DFT results

Crystal; Symmetry; System; Functional; Remark; Result
Ti5As2S; Pbam; -; DFT (r2SCAN); -; volume per atom 15.6 Å3/atom
Y3InN; P63/mmc; -; DFT (r2SCAN); -; "NN Y–N separation 2.39 Å; NN Y–In separation 3.38 Å"
Au1 Ba6 Pt3; P21/m; -; DFT (r2SCAN); -; "plasma frequency 1.63 eV; root-mean-square Fermi velocity 2.48 ×10⁵ m/s; ρλ 49.6 ×10⁻¹⁶ Ω m²; minimum plasma frequency 1.38 eV; largest principal value of ωp 1.85 eV; product of resistivity and electron mean free path along the most favourable axis 40.8 ×10⁻¹⁶ Ω m²"
33.3In2O3·66.7ZnO glass; -; -; r2SCAN+rVV10; "a learned potential made the glass; this method failed its lab check; its conductivities tend to be low"; "Allen–Feldman thermal conductivity κAF at T = 100 K 0.474 W/(m·K); Allen–Feldman thermal conductivity κAF at T = 150 K 0.609 W/(m·K); Allen–Feldman thermal conductivity κAF at T = 200 K 0.700 W/(m·K); Allen–Feldman thermal conductivity κAF at T = 250 K 0.761 W/(m·K); Allen–Feldman thermal conductivity κAF at T = 400 K 0.851 W/(m·K); Allen–Feldman thermal conductivity κAF at T = 500 K 0.877 W/(m·K)"
Ga1 Nb2 Sn3; Fdd2; -; DFT (r2SCAN); -; "density 7.768 g/cm3; nearest-neighbor distance averaged over all atoms 2.837 Å; a-axis lattice constant 5.667 Å; unit cell dimension b 18.81 Å; lattice parameter c 9.814 Å; average nearest-neighbor distance at the 15-coordinate Ga site 3.344 Å"
Ba1 Ge1 O6 Te1; P312; Ba monovacancy (V(Ba)), in the growth regime where the defect forms most readily; r2SCAN with HSE06 band edges; -; formation energy with the Fermi level at midgap 3.34 eV
C1 N1 Nb2 Ta2; P3m1; biaxially strained by -1% in the (0001) plane; hybrid DFT (HSE06); -; volume per atom 13.4 Å3/atom
Ag2 Cl6 Li1 Zn1; P1; -; DFT (r2SCAN); -; "plasma frequency 1.62 eV; root-mean-square Fermi velocity 2.73 ×10⁵ m/s; ρλ 52.4 ×10⁻¹⁶ Ω m²; minimum plasma frequency 0.25 eV; largest principal value of ωp 2.07 eV; product of resistivity and electron mean free path along the most favourable axis 33.3 ×10⁻¹⁶ Ω m²"
stannite Cu2HgGeS4; I-42m; -; HSE06 + SOC; -; "intrinsic electrical conductivity in the a direction divided by the relaxation time at 600 K 0.00010 ×10¹⁸ per Ω m s; intrinsic electrical conductivity in the a direction divided by the relaxation time at 900 K 0.0072 ×10¹⁸ per Ω m s; conductivity-to-relaxation-time ratio (undoped, c direction, 600 K) 0.00010 ×10¹⁸ per Ω m s; conductivity-to-relaxation-time ratio (undoped, c direction, 900 K) 0.0069 ×10¹⁸ per Ω m s"
Ag2 Ca1 Cl6 Ge1; R3; -; MACE-MPA-0 (machine-learned potential); -; bulk modulus K 35 GPa
weberite-type Y3TaO7; C2221; Ti incorporated on the Ta sublattice (Ti(Ta)); hybrid DFT (HSE06); -; "E(+1/-1) - E_VBM 1.02 eV; E_CBM - E(+1/-1) 4.13 eV; E(-1/-2) - E_VBM 4.00 eV; E_CBM - E(-1/-2) 1.14 eV"
Bi3SbS6; P21/m; -; r2SCAN+rVV10; -; "in-plane electron mass 0.26 m0; m*_DOS (electrons) 0.59 m0; effective density of states in the conduction band at 300 K 1.1e+19 cm⁻³; splitting between the lowest and second-lowest conduction bands 0.26 eV; effective hole mass 1.5 m0; in-plane hole mass 1.4 m0"